Task: estimate the DFT (r2SCAN) result for FeAlSi2 (space group Cmcm) (+3% uniaxial strain along [001]).
Answer: longest distance from Al to its first shell of neighbours 2.867 Å and mean transverse strain -0.680 %

Task: estimate the DFT (r2SCAN) result for Tl₂Li₅ (space group R3̄m).
Answer: phonon-limited resistivity at 300 K 20.0 μΩ cm

Task: estimate the DFT-PBEsol result for Y4InZn (space group P4/mmm).
Answer: lowest optical phonon at the zone centre (negative if imaginary) 65.84 cm⁻¹

Task: estimate the DFT (r2SCAN) result for Au₄Hf₃ (space group I4/mmm).
Answer: states at Fermi level with spin-orbit coupling 0.33 per eV per atom

Q: What does HSE06+BSE give for BaGeF6 (space group R-3m) (on the lattice of BaSiF6)?
A: The binding energy of the lowest direct exciton is 2.217 eV, the energy of the lowest bright exciton is 7.361 eV and the refractive index at 589 nm with excitons is 1.581.

Task: estimate the DFT (r2SCAN) result for B2 TiCo (space group Pm-3m).
Answer: net moment 0.45 μB/atom

Task: estimate the r2SCAN+rVV10 result for cubic GaAs (110) on a cubic CdS (110) substrate.
Answer: valence offset (film less substrate) 1.20 eV

Q: What does DFT (r2SCAN) give for ScZr3 (space group Imm2)?
A: The interband ε2 (0.5 eV) is 74, the interband ε2 (0.75 eV) is 56, the interband ε2 (1 eV) is 41, the interband ε2 (1.25 eV) is 30, the interband ε2 (1.5 eV) is 28 and the interband ε2 (2 eV) is 29.

Task: estimate the r2SCAN + SOC result for AgFe(CO3)2 (space group R-3).
Answer: magnetic anisotropy constant 0.071 MJ/m³ and magnetic anisotropy energy 0.048 meV per magnetic atom

Q: What does HISS give for 2H-strontium nickelate (+1.5% uniaxial strain along [1-100])?
A: The calculated band gap is 3.75 eV.

Task: estimate the r2SCAN + SOC result for electrons in the conduction band of BiAgSr (space group P6₃/mmc) (remark: The undoped crystal's own electrons and holes change the coefficient by 10 μV/K or more up to 10²⁰ per cm³ at 300 K, up to 10²⁰ at 600 K and up to 10²⁰ at 900 K, and the second set's often at heavier doping and lower temperature too. Those values hang on the overlap, and on giving electrons and holes the same relaxation time. r2SCAN can close a real gap).
Answer: highest power factor over relaxation time (300 K) 17 ×10¹⁰ W/(m K² s), highest power factor over relaxation time (600 K) 45 ×10¹⁰ W/(m K² s) and highest power factor over relaxation time (900 K) 72 ×10¹⁰ W/(m K² s)

Task: estimate the OFR2 result for a neutral Ta-on-Mo antisite in Ta3Mo (space group Fm-3m) (32-atom cell, Ta-rich).
Answer: defect formation energy -0.01 eV

Task: estimate the DFT (r2SCAN) result for In₂ZnAg₆ (space group P4₂/mnm).
Answer: nearest neighbours (Ag–Zn) 2.85 Å and nearest neighbours (Ag–In) 2.90 Å

Task: estimate the DFT (r2SCAN) result for Cr₂TlRb₃O₈ (space group P3̄m1).
Answer: energy above hull 26 meV/atom, cohesive energy 4.40 eV/atom, density 4.33 g/cm³ and formation energy with spin-orbit coupling -1.959 eV/atom

Task: estimate the r2SCAN+rVV10 result for the (010) face of CdPrRbSe₃ (space group Cmcm).
Answer: surface energy 0.33 J/m2

Q: What does r2SCAN+rVV10 shifted to the HSE06 gap give for Tc₂VO₉ (space group Cmc2₁)?
A: The calculated onset above band gap is 0.00 eV, the onset of direct absorption at 10 per μm is 2.20 eV, the direct absorption at 589 nm is 0.00 per μm and the efficiency of an ideal solar cell 0.5 μm thick by direct absorption is 18.3 %.